Computed values

Task: estimate the r2SCAN+rVV10 result for LiHgBr3 (Cmc21).
Answer: cell volume 545.6 Å³ and number of formula units Z 4

Q: What does PET-OMat-S (machine-learned potential) give for Ba4Y2ScGaSe10 (Cm)?
A: The conventional cell volume is 1100 Å³ and the number of formula units Z is 2.

Q: What does PET-MAD-S 1.6 (machine-learned potential) give for Na3BaSr2AsSb2 (No. 38)?
A: The volume of the unit cell (Z = 2) is 566.4 Å³.

Task: estimate the BEEF-vdW result for Ir3Cu (No. 123).
Answer: volume of the unit cell 56.49 Å³, number of atoms in the cell 4 and volume per atom 14.12 Å³

Q: What does GGA-PBE give for RuPtPd2Si4 (Pm)?
A: The unit cell volume is 117.9 Å³ and the number of formula units Z is 1.

Task: estimate the TM result for CoNi2Ga (No. 123).
Answer: unit cell volume 44.55 Å³ and number of atoms in the cell 4

Task: estimate the GGA-PBEsol result for SbNi8CuSn2 (No. 156).
Answer: unit cell volume 151.5 Å³, number of atoms in the cell 12 and volume per atom 12.63 Å³

Q: What does r2SCAN+D3(BJ) give for C4H5BrClN3 (No. 2)?
A: The volume of the conventional unit cell (Z = 2) is 330.4 Å³.

Task: estimate the HISS result for Mg4LaZn3 (No. 123).
Answer: cell volume V 183.8 Å³, number of atoms in the cell 8 and volume per atom 22.98 Å³

Task: estimate the r²SCAN result for MgWO4 (No. 141).
Answer: unit cell volume 304.3 Å³, number of formula units Z 4 and volume per atom 12.68 Å³

Task: estimate the GGA-PBEsol result for Zr2GeN (No. 194).
Answer: unit cell volume (Z = 2) 123.8 Å³

Task: estimate the TM result for Zn3P2 (No. 167).
Answer: cell volume (hexagonal axes) 486.7 Å³ and number of formula units Z 6

Q: What does GGA-PBEsol give for BAl2P2As (No. 156)?
A: The unit cell volume is 109.3 Å³ and the number of formula units Z is 1.

Q: What does r²SCAN give for Sr2Zn4GaSnGe2 (No. 38)?
A: The cell volume V (Z = 2) is 423.4 Å³.

Task: estimate the MS-B86bl result for YTi2Al6 (No. 191).
Answer: cell volume V 160.4 Å³ and number of formula units Z 1

Task: estimate the LAK result for 2H-AuAlO2.
Answer: cell volume (Z = 2) 92.14 Å³ and volume per atom 11.52 Å³

Task: estimate the GGA-PBEsol result for VMoC (P3m1).
Answer: volume of the unit cell (3 atoms) 34.26 Å³

Task: estimate the GGA-PBEsol result for Al5BO (No. 5).
Answer: conventional cell volume (28 atoms) 498.5 Å³

Task: estimate the r²SCAN result for CuAl3 (No. 65).
Answer: volume of the conventional unit cell (Z = 2) 117.1 Å³

Task: estimate the PET-OMat-S (machine-learned potential) result for Zr2GeSiS2 (P-4m2).
Answer: conventional cell volume 105.1 Å³ and number of formula units Z 1

Q: What does CHGNet 0.3.0 (machine-learned potential) give for BiMn2ScO6 (R3)?
A: The conventional cell volume (hexagonal axes, Z = 3) is 368.8 Å³.

Q: What does r2SCAN+rVV10 give for RbPaF6 (No. 67)?
A: The unit cell volume is 590.1 Å³, the number of atoms in the cell is 32 and the volume per atom is 18.44 Å³.

Q: What does GGA-PBEsol give for NbTi2InB (P4/mmm)?
A: The volume of the conventional unit cell (Z = 1) is 80.21 Å³ and the volume per atom is 16.04 Å³.

Q: What does MACE-MPA-0 (machine-learned potential) give for P2O2Te (I4/mmm)?
A: The cell volume V (Z = 2) is 146.5 Å³.

Task: estimate the r2SCAN+D3(BJ) result for bcc Ga (No. 229).
Answer: volume of the conventional unit cell 35.50 Å³ and number of atoms in the cell 2

Task: estimate the HSE06 result for K6Si2H5S4F (C2).
Answer: unit cell volume (Z = 2) 828.4 Å³

Q: What does r2SCAN+rVV10 give for In2GaBi (P4/mmm)?
A: The volume of the conventional unit cell is 103.0 Å³, the number of atoms in the cell is 4 and the volume per atom is 25.74 Å³.

Task: estimate the GGA-PBEsol result for Ga3AlNAs3 (No. 6).
Answer: unit cell volume 152.7 Å³ and number of atoms in the cell 8

Q: What does r²SCAN give for Ti3NbCo2 (No. 123)?
A: The unit cell volume is 88.68 Å³, the number of formula units Z is 1 and the volume per atom is 14.78 Å³.

Task: estimate the PBE+U result for Na2CoSe2O8 (C2/c).
Answer: volume of the unit cell 736.8 Å³ and number of atoms in the cell 52

Q: What does SevenNet-l3i5 (machine-learned potential) give for CsP4F13 (No. 82)?
A: The unit-cell volume (36 atoms) is 634.4 Å³.

Task: estimate the SevenNet-0 (machine-learned potential) result for KTlF4 (I4/mcm).
Answer: unit-cell volume 397.1 Å³ and number of formula units Z 4